When RbTl2PbBr5 (Immm) is calculated with r²SCAN+rVV10, the volume of the conventional unit cell (18 atoms) is 716.9 Å³. We ran PBE on ZrSiC2 (P3m1, #156) and found that its volume of the conventional unit cell is 107.6 Å³, its number of atoms in the cell is 8 and its volume per atom is 13.45 Å³. When Sn2Zn5S6Se (R3m) is calculated with PBE, the volume of the conventional unit cell (hexagonal axes, 42 atoms) is 998.8 Å³. We ran WC on Ba2ZrSnO6 (barium zirconium tin oxide) (P4/mmm, #123) and found that its volume of the conventional unit cell (10 atoms) is 143.0 Å³ and its volume per atom is 14.30 Å³. We ran PBEsol on K4Ta3NbS12 (potassium tantalum niobium sulfide) (R3m, #160) and found that its volume of the conventional unit cell (hexagonal axes) is 1362 Å³ and its number of formula units Z is 3. When Rb6PdGe4Cl24 (C2/m, #12) is calculated with r2SCAN, the volume of the conventional unit cell (70 atoms) is 2157 Å³. We ran PBEsol on Cd3Al2O6 (cadmium aluminum oxide) (R3m, #160) and found that its volume of the conventional unit cell (hexagonal axes, Z = 3) is 409.6 Å³ and its volume per atom is 12.41 Å³. When NaGaI2 (sodium gallium iodide) (Cmcm, #63) is calculated with r²SCAN+rVV10, the volume of the conventional unit cell is 520.0 Å³ and the number of atoms in the cell is 16. We ran B3LYP on Ta5Ge3 (tantalum germanide) (I4/mcm, #140) and found that its volume of the conventional unit cell (32 atoms) is 543.4 Å³. When Sr5Cr3Os3O17 (Cm) is calculated with r2SCAN, the volume of the conventional unit cell (Z = 2) is 700.6 Å³. When LaAg3Zn2 intermetallic (P63/mmc, #194) is calculated with PET-OMAD-S (machine-learned potential), the volume of the conventional unit cell is 233.8 Å³ and the number of formula units Z is 2. We ran r2SCAN on Cu3GaS4 (I-42m) and found that its volume of the conventional unit cell is 287.0 Å³ and its number of atoms in the cell is 16.